According to r²SCAN+U+rVV10, MgMnCl6 (space group C2) has a Pugh's ductility index (B/G) of 1.82, a longitudinal acoustic velocity of 3.55 km/s, a transverse sound velocity of 2.00 km/s, an average sound velocity of 2.22 km/s, a characteristic Debye temperature Θ of 233 K and a minimum lattice thermal conductivity of 0.52 W m-1 K-1.